Computed values

Task: estimate the r²SCAN+rVV10 result for a-Ge₂₂Sb₂₂Se₅₆ (remark: a learned potential made the glass; its conductivities tend to be high).
Answer: Cahill-Pohl minimum thermal conductivity at 300 K 0.28 W/(m K), Cahill-Pohl minimum thermal conductivity at high temperature 0.28 W/(m K), longitudinal speed of sound 2.37 km/s and transverse speed of sound 1.27 km/s

Task: estimate the r2SCAN result for In₂(CN₂)₃ (R-3c) (at 300 K).
Answer: cubic forces at classical thermal displacements percent of harmonic 15

Q: What does HSE06 give for La2Ir2Si (C2/c)?
A: The calculated band gap is 0.00 eV.

Q: What does r2SCAN give for La₈CoRuPt₂ (P2/m)?
A: The volume is 32.6 Å³ per atom.

Task: estimate the r²SCAN+rVV10 result for Tl2U3S8 (C2/m).
Answer: magnetic moment 0.15 μB per atom

Task: estimate the r2SCAN result for the (100) YScIr₂ surface (P4/mmm) (terminated by half a layer of Ir over YSc).
Answer: surface energy 2.01 J/m²

Q: What does r2SCAN give for the La_Y + Y_La antisite pair in La₃YO₆ (R-3) (charge: 0)?
A: The energy to exchange two nearby atoms is 0.36 eV.

Task: estimate the r²SCAN+D3(BJ)-ATM result for SrCa₃TeS₃ (Amm2).
Answer: hole mass (harmonic mean over directions) 0.462 m_e, highest zone-centre vibration of the computed cell 267.6 cm⁻¹ and energy of mixing from SrCa3S4 and SrCa3Te4 in the Cmmm structure 65.66 meV/atom

Task: estimate the r2SCAN result for Ca₃Zn₄Ge₄ (Immm).
Answer: nearest neighbours (Zn–Ge) 2.52 Å, nearest neighbours (Ca–Ge) 3.06 Å and nearest neighbours (Ca–Zn) 3.10 Å

Q: What does the study of adsorption in HSE06+D4 (starting from r²SCAN's structures) give for the (010) Cd₂SnGeN₄ surface (Pmn2₁)?
A: The adsorption energy of CO by HSE06+D4 is -0.73 eV.

Task: estimate the rev-vdW-DF2 result for MoSeTe (R3m).
Answer: lattice constant a 3.425 Å, lattice constant c 20.25 Å, density 7.324 g/cm³, mean distance to the nearest neighbour 2.607 Å, shortest distance from Mo to its first shell of neighbours 2.548 Å and longest distance from Mo to its first shell of neighbours 2.725 Å

Q: What does r2SCAN give for Zn₅Al₇ (Pmm2)?
A: The permittivity at 633 nm (ε1) is -30 and the permittivity at 633 nm (ε2) is 36.

Q: What does r2SCAN give for γ-Li₂BeSiO₄?
A: The r2SCAN gap without the coupling is 6.58 eV.

Task: estimate the r2SCAN result for Na₃U₂TaN₆ (C2/m).
Answer: electrons per atom (filled shells, U 6d) 1.8, band centre from the valence band top (filled shells, U 6d) -3.94 eV, electrons per atom (filled shells, U 5f) 2.7, band centre from the valence band top (filled shells, U 5f) -1.53 eV, electrons per atom (filled shells, Ta 5d) 2.6 and band centre from the valence band top (filled shells, Ta 5d) -4.00 eV

Task: estimate the GFN1-xTB (tight binding) result for In₂GaAlP₄ (Pmm2).
Answer: volume 23.9 Å³ per atom

Task: estimate the the Boltzmann equation for a metal (on r²SCAN's electron-phonon coupling, with PBEsol's spin-orbit correction) result for CeNi₂Al (P6₃/mmc).
Answer: mean free path of electrons at 300 K in r2SCAN, with any correction for spin-orbit coupling 5.5 nm, phonon-limited resistivity at 300 K 28.01 μΩ cm, resistivity at 300 K of a square wire 8 nm wide in r2SCAN, with any correction for spin-orbit coupling 35.4 μΩ cm, Drude lifetime of the electrons at 300 K in r2SCAN, with any correction for spin-orbit coupling 16.5 fs, ratio of the highest to the lowest resistivity by direction in r2SCAN, with any correction for spin-orbit coupling 1.93 and phonon-limited resistivity at 300 K along the best direction in r2SCAN, with any correction for spin-orbit coupling 23.51 μΩ cm

Task: estimate the SevenNet-0 (machine-learned potential) result for Ag₄CuAl₃ (P2/m) (remark: without LO-TO splitting).
Answer: highest zone-center phonon 260 cm⁻¹

Q: What does r²SCAN+rVV10 give for P6/mmm YSi2(10-10) on Pnnm In4Se3(010)?
A: The shortest distance across is 2.94 Å and the interface dipole is 0.01 eV.

Task: estimate the r2SCAN result for YPt₃B (P2₁/m).
Answer: states at the Fermi level per eV per atom of its element (Y 4d) 0.29, states at the Fermi level per eV per atom of its element (Pt 5d) 0.13 and states at the Fermi level per eV per atom of its element (B 2p) 0.19

Task: estimate the r2SCAN result for ZnGa₂SiAs₄ (I-42m).
Answer: highest mode slope 6.3 cm-1/GPa, highest mode Gruneisen parameter 1.22, least Gruneisen parameter of modes from 50 cm-1 -0.9 and bulk modulus 75 GPa

Task: estimate the r2SCAN result for LaMg2Co (Cmcm).
Answer: magnetic moment 0.00 μB per atom

Task: estimate the r²SCAN+D4 result for Cs2SeI4 (I4/mmm) (+3% biaxial strain in the (001) plane, other dimensions held).
Answer: lowest optical phonon at the zone centre (negative if imaginary) 17.17 cm⁻¹, mean electronic relative permittivity 3.425 and long-wavelength refractive index (mean over directions) 1.851

Task: estimate the r2SCAN result for the (110) LiSi₂N₃ surface (Cmc2₁).
Answer: surface ionization energy 5.68 eV

Q: What does HSE06 give for ZrCu3S4 (P-43m)?
A: The formation energy is -0.66 eV per atom.